DFT results

1. Li1 O4 Rb1 Se1 (F-43m, #216): LAK (remark: doubtful) hole mass (harmonic mean over directions) 2.239 m_e
2. Ag3TeSe3F (R3m): LDA hole mass (harmonic mean over directions) 0.553 m_e